When CsTl(SO4)2 [P-3] is calculated with r²SCAN, the vibrational free energy at 50 K is 82 meV atom⁻¹, the vibrational free energy at 100 K is 79 meV atom⁻¹, the vibrational free energy at 200 K is 64 meV atom⁻¹, the vibrational free energy at 298 K is 43 meV atom⁻¹, the vibrational free energy at 600 K is -56 meV atom⁻¹ and the vibrational free energy at 1000 K is -238 meV atom⁻¹. We ran r²SCAN on Pb2(SO4)F2 [C2/c] and found that its vibrational free energy at 50 K is 64 meV atom⁻¹, its vibrational free energy at 100 K is 60 meV atom⁻¹, its vibrational free energy at 200 K is 42 meV atom⁻¹, its vibrational free energy at 298 K is 17 meV atom⁻¹, its vibrational free energy at 600 K is -97 meV atom⁻¹ and its vibrational free energy at 1000 K is -303 meV atom⁻¹. We ran r²SCAN+rVV10 on rock-salt CaTe [Fm3̄m, #225] and found that its vibrational free energy at 50 K is 23 meV atom⁻¹, its vibrational free energy at 100 K is 17 meV atom⁻¹, its vibrational free energy at 200 K is -7 meV atom⁻¹, its vibrational free energy at 298 K is -44 meV atom⁻¹, its vibrational free energy at 600 K is -198 meV atom⁻¹ and its vibrational free energy at 1000 K is -463 meV atom⁻¹. We ran r²SCAN on tetragonal CoNi₈ [I4/mmm, #139] and found that its vibrational free energy at 50 K is 40 meV atom⁻¹, its vibrational free energy at 100 K is 38 meV atom⁻¹, its vibrational free energy at 200 K is 26 meV atom⁻¹, its vibrational free energy at 298 K is 3 meV atom⁻¹, its vibrational free energy at 600 K is -108 meV atom⁻¹ and its vibrational free energy at 1000 K is -313 meV atom⁻¹. When CaTe2O5 [Pbcn] is calculated with r²SCAN, the vibrational free energy at 50 K is 59 meV atom⁻¹, the vibrational free energy at 100 K is 56 meV atom⁻¹, the vibrational free energy at 200 K is 43 meV atom⁻¹, the vibrational free energy at 298 K is 21 meV atom⁻¹, the vibrational free energy at 600 K is -83 meV atom⁻¹ and the vibrational free energy at 1000 K is -277 meV atom⁻¹. When hexagonal Laves phase ScRu₂ is calculated with r²SCAN, the vibrational free energy at 50 K is 30 meV atom⁻¹, the vibrational free energy at 100 K is 27 meV atom⁻¹, the vibrational free energy at 200 K is 8 meV atom⁻¹, the vibrational free energy at 298 K is -21 meV atom⁻¹, the vibrational free energy at 600 K is -155 meV atom⁻¹ and the vibrational free energy at 1000 K is -391 meV atom⁻¹. We ran r²SCAN on wurtzite-kesterite Cu₂ZnSiS₄ and found that its vibrational free energy at 50 K is 44 meV atom⁻¹, its vibrational free energy at 100 K is 41 meV atom⁻¹, its vibrational free energy at 200 K is 26 meV atom⁻¹, its vibrational free energy at 298 K is 2 meV atom⁻¹, its vibrational free energy at 600 K is -114 meV atom⁻¹ and its vibrational free energy at 1000 K is -324 meV atom⁻¹. We ran r²SCAN on rhombohedral TaCo₃ [R3̄m, #166] and found that its vibrational free energy at 50 K is 35 meV atom⁻¹, its vibrational free energy at 100 K is 33 meV atom⁻¹, its vibrational free energy at 200 K is 17 meV atom⁻¹, its vibrational free energy at 298 K is -9 meV atom⁻¹, its vibrational free energy at 600 K is -130 meV atom⁻¹ and its vibrational free energy at 1000 K is -351 meV atom⁻¹. We ran r²SCAN on triclinic LaCuW₂O₈ [P1̄, #2] and found that its vibrational free energy at 50 K is 66 meV atom⁻¹, its vibrational free energy at 100 K is 63 meV atom⁻¹, its vibrational free energy at 200 K is 52 meV atom⁻¹, its vibrational free energy at 298 K is 32 meV atom⁻¹, its vibrational free energy at 600 K is -63 meV atom⁻¹ and its vibrational free energy at 1000 K is -245 meV atom⁻¹. We ran r²SCAN on orthorhombic AuScSnS₃ [Cmcm, #63] and found that its vibrational free energy at 50 K is 32 meV atom⁻¹, its vibrational free energy at 100 K is 26 meV atom⁻¹, its vibrational free energy at 200 K is 5 meV atom⁻¹, its vibrational free energy at 298 K is -27 meV atom⁻¹, its vibrational free energy at 600 K is -167 meV atom⁻¹ and its vibrational free energy at 1000 K is -412 meV atom⁻¹. We ran r²SCAN+rVV10 on tetragonal AgIn₅Te₈ [P4̄2m, #111] and found that its vibrational free energy at 50 K is 17 meV atom⁻¹, its vibrational free energy at 100 K is 9 meV atom⁻¹, its vibrational free energy at 200 K is -23 meV atom⁻¹, its vibrational free energy at 298 K is -66 meV atom⁻¹, its vibrational free energy at 600 K is -242 meV atom⁻¹ and its vibrational free energy at 1000 K is -536 meV atom⁻¹. When Ti₄GaC₃ MAX phase is calculated with r²SCAN, the vibrational free energy at 50 K is 73 meV atom⁻¹, the vibrational free energy at 100 K is 72 meV atom⁻¹, the vibrational free energy at 200 K is 65 meV atom⁻¹, the vibrational free energy at 298 K is 51 meV atom⁻¹, the vibrational free energy at 600 K is -26 meV atom⁻¹ and the vibrational free energy at 1000 K is -183 meV atom⁻¹. When orthorhombic Ga₂GeO₄ [Ama2, #40] is calculated with r²SCAN, the vibrational free energy at 50 K is 66 meV atom⁻¹, the vibrational free energy at 100 K is 64 meV atom⁻¹, the vibrational free energy at 200 K is 53 meV atom⁻¹, the vibrational free energy at 298 K is 35 meV atom⁻¹, the vibrational free energy at 600 K is -58 meV atom⁻¹ and the vibrational free energy at 1000 K is -235 meV atom⁻¹. We ran r²SCAN on hexagonal CoNi₇ [P6̄m2, #187] and found that its vibrational free energy at 50 K is 36 meV atom⁻¹, its vibrational free energy at 100 K is 34 meV atom⁻¹, its vibrational free energy at 200 K is 20 meV atom⁻¹, its vibrational free energy at 298 K is -5 meV atom⁻¹, its vibrational free energy at 600 K is -123 meV atom⁻¹ and its vibrational free energy at 1000 K is -338 meV atom⁻¹. When monoclinic ZnNiGaO₄ [C2/c, #15] is calculated with r²SCAN+U, the vibrational free energy at 50 K is 70 meV atom⁻¹, the vibrational free energy at 100 K is 69 meV atom⁻¹, the vibrational free energy at 200 K is 62 meV atom⁻¹, the vibrational free energy at 298 K is 48 meV atom⁻¹, the vibrational free energy at 600 K is -29 meV atom⁻¹ and the vibrational free energy at 1000 K is -188 meV atom⁻¹. When trigonal Bi₂ZnO₆ [P3̄1m, #162] is calculated with r²SCAN, the vibrational free energy at 50 K is 59 meV atom⁻¹, the vibrational free energy at 100 K is 56 meV atom⁻¹, the vibrational free energy at 200 K is 45 meV atom⁻¹, the vibrational free energy at 298 K is 26 meV atom⁻¹, the vibrational free energy at 600 K is -71 meV atom⁻¹ and the vibrational free energy at 1000 K is -256 meV atom⁻¹. We ran r²SCAN+U on tetragonal ZnMnWO₆ [P4₂nm, #102] and found that its vibrational free energy at 50 K is 72 meV atom⁻¹, its vibrational free energy at 100 K is 71 meV atom⁻¹, its vibrational free energy at 200 K is 64 meV atom⁻¹, its vibrational free energy at 298 K is 49 meV atom⁻¹, its vibrational free energy at 600 K is -30 meV atom⁻¹ and its vibrational free energy at 1000 K is -189 meV atom⁻¹. When rhombohedral GaCrF₆ [R3̄, #148] is calculated with r²SCAN+U, the vibrational free energy at 50 K is 61 meV atom⁻¹, the vibrational free energy at 100 K is 59 meV atom⁻¹, the vibrational free energy at 200 K is 50 meV atom⁻¹, the vibrational free energy at 298 K is 33 meV atom⁻¹, the vibrational free energy at 600 K is -55 meV atom⁻¹ and the vibrational free energy at 1000 K is -230 meV atom⁻¹. When monoclinic SnWO₄ [P2₁/c, #14] is calculated with r²SCAN, the vibrational free energy at 50 K is 63 meV atom⁻¹, the vibrational free energy at 100 K is 60 meV atom⁻¹, the vibrational free energy at 200 K is 48 meV atom⁻¹, the vibrational free energy at 298 K is 27 meV atom⁻¹, the vibrational free energy at 600 K is -73 meV atom⁻¹ and the vibrational free energy at 1000 K is -260 meV atom⁻¹. We ran r²SCAN+rVV10 on CdSiSb2 [I-42d] and found that its vibrational free energy at 50 K is 29 meV atom⁻¹, its vibrational free energy at 100 K is 22 meV atom⁻¹, its vibrational free energy at 200 K is -2 meV atom⁻¹, its vibrational free energy at 298 K is -37 meV atom⁻¹, its vibrational free energy at 600 K is -186 meV atom⁻¹ and its vibrational free energy at 1000 K is -444 meV atom⁻¹. When monoclinic HfZrS₆ [Pm, #6] is calculated with r²SCAN+rVV10, the vibrational free energy at 50 K is 43 meV atom⁻¹, the vibrational free energy at 100 K is 41 meV atom⁻¹, the vibrational free energy at 200 K is 27 meV atom⁻¹, the vibrational free energy at 298 K is 4 meV atom⁻¹, the vibrational free energy at 600 K is -108 meV atom⁻¹ and the vibrational free energy at 1000 K is -316 meV atom⁻¹. We ran r²SCAN on HfVGe [P4/nmm] and found that its vibrational free energy at 50 K is 36 meV atom⁻¹, its vibrational free energy at 100 K is 33 meV atom⁻¹, its vibrational free energy at 200 K is 17 meV atom⁻¹, its vibrational free energy at 298 K is -9 meV atom⁻¹, its vibrational free energy at 600 K is -131 meV atom⁻¹ and its vibrational free energy at 1000 K is -352 meV atom⁻¹. When BaCu2F7 [C2/c] is calculated with r²SCAN, the vibrational free energy at 50 K is 46 meV atom⁻¹, the vibrational free energy at 100 K is 44 meV atom⁻¹, the vibrational free energy at 200 K is 31 meV atom⁻¹, the vibrational free energy at 298 K is 8 meV atom⁻¹, the vibrational free energy at 600 K is -101 meV atom⁻¹ and the vibrational free energy at 1000 K is -303 meV atom⁻¹. We ran r²SCAN+rVV10 on orthorhombic BaSm₂S₄ [Pnma, #62] and found that its vibrational free energy at 50 K is 31 meV atom⁻¹, its vibrational free energy at 100 K is 27 meV atom⁻¹, its vibrational free energy at 200 K is 7 meV atom⁻¹, its vibrational free energy at 298 K is -23 meV atom⁻¹, its vibrational free energy at 600 K is -159 meV atom⁻¹ and its vibrational free energy at 1000 K is -399 meV atom⁻¹. We ran r²SCAN on beta-Al₂TiO₅ and found that its vibrational free energy at 50 K is 85 meV atom⁻¹, its vibrational free energy at 100 K is 84 meV atom⁻¹, its vibrational free energy at 200 K is 80 meV atom⁻¹, its vibrational free energy at 298 K is 70 meV atom⁻¹, its vibrational free energy at 600 K is 6 meV atom⁻¹ and its vibrational free energy at 1000 K is -132 meV atom⁻¹. We ran r²SCAN+rVV10 on Ca3MgTe4 [P4/mmm] and found that its vibrational free energy at 50 K is 22 meV atom⁻¹, its vibrational free energy at 100 K is 16 meV atom⁻¹, its vibrational free energy at 200 K is -10 meV atom⁻¹, its vibrational free energy at 298 K is -48 meV atom⁻¹, its vibrational free energy at 600 K is -206 meV atom⁻¹ and its vibrational free energy at 1000 K is -477 meV atom⁻¹. We ran r²SCAN on tetragonal KNa₂CuO₂ [I4mm, #107] and found that its vibrational free energy at 50 K is 43 meV atom⁻¹, its vibrational free energy at 100 K is 39 meV atom⁻¹, its vibrational free energy at 200 K is 22 meV atom⁻¹, its vibrational free energy at 298 K is -4 meV atom⁻¹, its vibrational free energy at 600 K is -125 meV atom⁻¹ and its vibrational free energy at 1000 K is -344 meV atom⁻¹. We ran r²SCAN+U on monoclinic KMo₅O₁₃ [P2₁, #4] and found that its vibrational free energy at 50 K is 67 meV atom⁻¹, its vibrational free energy at 100 K is 66 meV atom⁻¹, its vibrational free energy at 200 K is 57 meV atom⁻¹, its vibrational free energy at 298 K is 41 meV atom⁻¹, its vibrational free energy at 600 K is -44 meV atom⁻¹ and its vibrational free energy at 1000 K is -213 meV atom⁻¹. When monoclinic FePSe [P2₁/c, #14] is calculated with r²SCAN, the vibrational free energy at 50 K is 51 meV atom⁻¹, the vibrational free energy at 100 K is 50 meV atom⁻¹, the vibrational free energy at 200 K is 41 meV atom⁻¹, the vibrational free energy at 298 K is 23 meV atom⁻¹, the vibrational free energy at 600 K is -71 meV atom⁻¹ and the vibrational free energy at 1000 K is -254 meV atom⁻¹. When tetragonal Ag₂FeGeS₄ [I4̄, #82] is calculated with r²SCAN, the vibrational free energy at 50 K is 34 meV atom⁻¹, the vibrational free energy at 100 K is 29 meV atom⁻¹, the vibrational free energy at 200 K is 8 meV atom⁻¹, the vibrational free energy at 298 K is -22 meV atom⁻¹, the vibrational free energy at 600 K is -159 meV atom⁻¹ and the vibrational free energy at 1000 K is -399 meV atom⁻¹. When ZnGa2Se3S [P1] is calculated with r²SCAN, the vibrational free energy at 50 K is 32 meV atom⁻¹, the vibrational free energy at 100 K is 28 meV atom⁻¹, the vibrational free energy at 200 K is 9 meV atom⁻¹, the vibrational free energy at 298 K is -21 meV atom⁻¹, the vibrational free energy at 600 K is -156 meV atom⁻¹ and the vibrational free energy at 1000 K is -393 meV atom⁻¹. When hexagonal SrIn₂N₂ [P6₃/mmc, #194] is calculated with r²SCAN, the vibrational free energy at 50 K is 46 meV atom⁻¹, the vibrational free energy at 100 K is 44 meV atom⁻¹, the vibrational free energy at 200 K is 30 meV atom⁻¹, the vibrational free energy at 298 K is 6 meV atom⁻¹, the vibrational free energy at 600 K is -105 meV atom⁻¹ and the vibrational free energy at 1000 K is -310 meV atom⁻¹.